At the r²SCAN level, ScCrIr2Sb2 [Pmn21] shows an E_hull of 13 meV/atom, a cohesive energy of 5.10 eV per atom, a D(EF) of 0.61 per eV per atom, an unenhanced Sommerfeld coefficient γ of 8.70 mJ/(mol K²), a mass per unit volume of 10.12 g/cm³ and a ΔHf (incl. SOC) of -0.611 eV per atom. According to r²SCAN, V7Ru6B8 [P6/m, #175] has an E_hull of 0.0 meV/atom, a cohesive energy of 6.38 eV per atom, a D(EF) of 0.40 per eV per atom, an unenhanced Sommerfeld coefficient γ of 19.9 mJ/(mol K²) and a mass per unit volume of 8.15 g/cm³. According to r²SCAN, LaIr4Ga6 [P-6m2, #187] has an E_hull of 34 meV/atom, a cohesive energy of 5.12 eV per atom, a D(EF) of 0.39 per eV per atom, an unenhanced Sommerfeld coefficient γ of 10.1 mJ/(mol K²), a mass per unit volume of 11.92 g/cm³ and a ΔHf (incl. SOC) of -0.611 eV per atom. According to r²SCAN, Ca3MgPt8 [R3m] has an E_hull of 25 meV/atom, a cohesive energy of 5.37 eV per atom, a D(EF) of 0.61 per eV per atom, an unenhanced Sommerfeld coefficient γ of 17.3 mJ/(mol K²), a mass per unit volume of 12.9 g/cm³ and a ΔHf (incl. SOC) of -0.903 eV per atom. According to r²SCAN, W2CrAl [Immm] has an E_hull of 104 meV/atom, a cohesive energy of 5.76 eV per atom, a D(EF) of 0.26 per eV per atom, an unenhanced Sommerfeld coefficient γ of 2.48 mJ/(mol K²), a mass per unit volume of 12.61 g/cm³ and a ΔHf (incl. SOC) of -0.001 eV per atom. At the r²SCAN level, MnPd5S [P4/mmm] shows an E_hull of 0.0 meV/atom, a cohesive energy of 4.17 eV per atom, a D(EF) of 0.39 per eV per atom, an unenhanced Sommerfeld coefficient γ of 6.37 mJ/(mol K²) and a mass per unit volume of 9.68 g/cm³. According to r²SCAN, HfNi5Pt6 [Cmmm, #65] has an E_hull of 64 meV/atom, a cohesive energy of 5.70 eV per atom, a D(EF) of 0.86 per eV per atom, an unenhanced Sommerfeld coefficient γ of 24.2 mJ/(mol K²), a mass per unit volume of 16.45 g/cm³ and a ΔHf (incl. SOC) of -0.383 eV per atom. According to r²SCAN, LaY2Ag [P4/mmm, #123] has an E_hull of 34 meV/atom, a cohesive energy of 3.89 eV per atom, a D(EF) of 1.21 per eV per atom, an unenhanced Sommerfeld coefficient γ of 11.40 mJ/(mol K²) and a mass per unit volume of 5.96 g/cm³. According to r²SCAN, Na2CePaS4 [P2/m, #10] has an E_hull of 49 meV/atom, a cohesive energy of 4.91 eV per atom, a D(EF) of 0.32 per eV per atom, an unenhanced Sommerfeld coefficient γ of 6.08 mJ/(mol K²), a mass per unit volume of 4.69 g/cm³ and a ΔHf (incl. SOC) of -1.869 eV per atom. According to r²SCAN, SrAuGe3 [I4mm, #107] has an E_hull of 47 meV/atom, a cohesive energy of 3.78 eV per atom, a D(EF) of 0.25 per eV per atom, an unenhanced Sommerfeld coefficient γ of 2.95 mJ/(mol K²), a mass per unit volume of 7.69 g/cm³ and a ΔHf (incl. SOC) of -0.428 eV per atom. According to r²SCAN, Y2Au3Al4Si [P-4m2, #115] has an E_hull of 56 meV/atom, a cohesive energy of 4.45 eV per atom, a D(EF) of 0.34 per eV per atom, an unenhanced Sommerfeld coefficient γ of 7.9 mJ/(mol K²), a mass per unit volume of 7.86 g/cm³ and a ΔHf (incl. SOC) of -0.727 eV per atom. At the r²SCAN level, Sc3CuO [P4/mbm, #127] shows an E_hull of 77 meV/atom, a cohesive energy of 5.16 eV per atom, a D(EF) of 0.65 per eV per atom, an unenhanced Sommerfeld coefficient γ of 7.70 mJ/(mol K²) and a mass per unit volume of 4.44 g/cm³. At the r²SCAN level, LaFeAs2 [Pmma, #51] shows an E_hull of 40 meV/atom, a cohesive energy of 4.52 eV per atom, a D(EF) of 0.34 per eV per atom, an unenhanced Sommerfeld coefficient γ of 3.24 mJ/(mol K²) and a mass per unit volume of 6.76 g/cm³. According to r²SCAN, YPd7Si2 [I4/mmm, #139] has an E_hull of 44 meV/atom, a cohesive energy of 4.98 eV per atom, a D(EF) of 0.26 per eV per atom, an unenhanced Sommerfeld coefficient γ of 6.1 mJ/(mol K²) and a mass per unit volume of 9.21 g/cm³. At the r²SCAN level, ScHf4S8 [R-3m, #166] shows an E_hull of 0.0 meV/atom, a cohesive energy of 5.96 eV per atom, a D(EF) of 0.30 per eV per atom, an unenhanced Sommerfeld coefficient γ of 9.4 mJ/(mol K²), a mass per unit volume of 6.23 g/cm³ and a ΔHf (incl. SOC) of -1.866 eV per atom. According to r²SCAN, MnCu3Zn6 [P21/m] has an E_hull of 37 meV/atom, a cohesive energy of 2.46 eV per atom, a D(EF) of 0.27 per eV per atom, an unenhanced Sommerfeld coefficient γ of 6.4 mJ/(mol K²) and a mass per unit volume of 8.10 g/cm³. At the r²SCAN level, YHfCo10 [Pmmm, #47] shows an E_hull of 53 meV/atom, a cohesive energy of 4.89 eV per atom, a D(EF) of 0.75 per eV per atom, an unenhanced Sommerfeld coefficient γ of 21.2 mJ/(mol K²), a mass per unit volume of 8.93 g/cm³ and a ΔHf (incl. SOC) of -0.083 eV per atom. At the r²SCAN level, CrCo3Ni12 [P4/mmm] shows an E_hull of 31 meV/atom, a cohesive energy of 4.57 eV per atom, a D(EF) of 1.06 per eV per atom, an unenhanced Sommerfeld coefficient γ of 39.8 mJ/(mol K²) and a mass per unit volume of 9.00 g/cm³. At the r²SCAN level, HfAu4Zn [C2/m, #12] shows an E_hull of 11 meV/atom, a cohesive energy of 3.99 eV per atom, a D(EF) of 0.29 per eV per atom, an unenhanced Sommerfeld coefficient γ of 4.08 mJ/(mol K²), a mass per unit volume of 16.35 g/cm³ and a ΔHf (incl. SOC) of -0.422 eV per atom. According to r²SCAN, Y3IrIn3Si2 [P-62m] has an E_hull of 59 meV/atom, a cohesive energy of 4.77 eV per atom, a D(EF) of 0.22 per eV per atom, an unenhanced Sommerfeld coefficient γ of 4.77 mJ/(mol K²), a mass per unit volume of 7.35 g/cm³ and a ΔHf (incl. SOC) of -0.765 eV per atom. According to r²SCAN, La4AgGaO [Cmcm, #63] has an E_hull of 50 meV/atom, a cohesive energy of 4.59 eV per atom, a D(EF) of 0.27 per eV per atom, an unenhanced Sommerfeld coefficient γ of 4.41 mJ/(mol K²) and a mass per unit volume of 6.44 g/cm³. At the r2SCAN+rVV10 level, MgXe2 [P4/nmm, #129] shows an E_hull of 306 meV/atom, a cohesive energy of 0.41 eV per atom, a D(EF) of 0.19 per eV per atom, an unenhanced Sommerfeld coefficient γ of 1.35 mJ/(mol K²), a mass per unit volume of 3.23 g/cm³ and a ΔHf (incl. SOC) of 0.187 eV per atom. According to r²SCAN, RbBa2Bi3O9 [P-3m1, #164] has an E_hull of 0.0 meV/atom, a cohesive energy of 4.25 eV per atom, a D(EF) of 0.09 per eV per atom, an unenhanced Sommerfeld coefficient γ of 3.1 mJ/(mol K²), a mass per unit volume of 7.78 g/cm³ and a ΔHf (incl. SOC) of -1.672 eV per atom. At the r²SCAN level, Pt2PdSn [I-4m2, #119] shows an E_hull of 86 meV/atom, a cohesive energy of 5.04 eV per atom, a D(EF) of 0.36 per eV per atom, an unenhanced Sommerfeld coefficient γ of 3.40 mJ/(mol K²), a mass per unit volume of 15.71 g/cm³ and a ΔHf (incl. SOC) of -0.329 eV per atom. According to r²SCAN, TiZnAl [P-6m2, #187] has an E_hull of 28 meV/atom, a cohesive energy of 3.61 eV per atom, a D(EF) of 0.39 per eV per atom, an unenhanced Sommerfeld coefficient γ of 2.79 mJ/(mol K²) and a mass per unit volume of 5.06 g/cm³. At the r²SCAN level, Pr5Si4 [P41212, #92] shows an E_hull of 0.0 meV/atom, a D(EF) of 0.69 per eV per atom, an unenhanced Sommerfeld coefficient γ of 14.67 mJ/(mol K²), a mass per unit volume of 5.56 g/cm³ and a μ_net without 4f moments of 1.96 μB per formula unit. As measured, it has a density of 5.829 g/cm³ (X-ray). According to r²SCAN, RhCuZn3 [Cmcm, #63] has an E_hull of 62 meV/atom, a cohesive energy of 3.01 eV per atom, a D(EF) of 0.25 per eV per atom, an unenhanced Sommerfeld coefficient γ of 3.00 mJ/(mol K²) and a mass per unit volume of 9.13 g/cm³. At the r²SCAN level, RhPd2Zn3 [P4/mmm, #123] shows an E_hull of 1 meV/atom, a cohesive energy of 3.59 eV per atom, a D(EF) of 0.21 per eV per atom, an unenhanced Sommerfeld coefficient γ of 3.00 mJ/(mol K²) and a mass per unit volume of 10.36 g/cm³. According to r2SCAN+rVV10, RbCuPuTe2Se [P21/m, #11] has an E_hull of 27 meV/atom, a cohesive energy of 3.83 eV per atom, a D(EF) of 0.40 per eV per atom, an unenhanced Sommerfeld coefficient γ of 5.70 mJ/(mol K²), a mass per unit volume of 6.25 g/cm³ and a ΔHf (incl. SOC) of -1.105 eV per atom. At the r²SCAN level, La2Rh4Zn3 [Cmce, #64] shows an E_hull of 42 meV/atom, a cohesive energy of 4.42 eV per atom, a D(EF) of 0.39 per eV per atom, an unenhanced Sommerfeld coefficient γ of 8.28 mJ/(mol K²) and a mass per unit volume of 9.13 g/cm³. At the r²SCAN level, Ca2Rh2As [Fdd2] shows an E_hull of 42 meV/atom, a cohesive energy of 4.41 eV per atom, a D(EF) of 0.32 per eV per atom, an unenhanced Sommerfeld coefficient γ of 3.70 mJ/(mol K²) and a mass per unit volume of 5.77 g/cm³. According to r²SCAN, PdAuS2 [R-3m, #166] has an E_hull of 93 meV/atom, a cohesive energy of 3.56 eV per atom, a D(EF) of 0.56 per eV per atom, an unenhanced Sommerfeld coefficient γ of 5.28 mJ/(mol K²), a mass per unit volume of 7.59 g/cm³ and a ΔHf (incl. SOC) of -0.198 eV per atom.